DFT results

Calculations on monoclinic calcium thiocyanate in C2/c (at 300 K) with r2SCAN yield a cutoff frequency for 90% of the phonon heat transport in 100 nm grains of 170 1/cm.

With r²SCAN+rVV10, we obtain for monoclinic Zn4(P2S6)3 in C2/m (at 300 K) a cutoff frequency for 50% of the phonon heat transport in 100 nm grains of 35 1/cm and a cutoff frequency for 90% of the phonon heat transport in 100 nm grains of 93 1/cm.

With r2SCAN, we obtain for Co2Si-type dinickel germanide (at 300 K) a cutoff frequency for 50% of the phonon heat transport in 100 nm grains of 81 1/cm and a cutoff frequency for 90% of the phonon heat transport in 100 nm grains of 191 1/cm.

Calculations on orthorhombic sodium manganese dioxide in Pmmn (at 600 K) with r²SCAN+U yield a cutoff frequency for 50% of the phonon heat transport in 100 nm grains of 180 1/cm and a cutoff frequency for 90% of the phonon heat transport in 100 nm grains of 517 1/cm.